First-principles data

According to an optimally tuned hybrid (PBE-based, with a spin-orbit correction), Zn$_2$GeS$_4$ (I$\bar{4}$, #82) has a calculated excess of the least direct gap over the band gap, by the optimally tuned hybrid of 0.00 eV.
At the HSE06 level, monoclinic InAlBAs3 (Pm, monoclinic) (Pm ordering, 56% unlike pairs) shows a calculated band gap of 0.52 eV.
At the r²SCAN level, Ti$_2$NiPd (Pm, #6) shows a bulk modulus of 163 GPa.
According to LDA, TiWSi (P4/nmm, #129) has a formation energy of -0.46 eV per atom.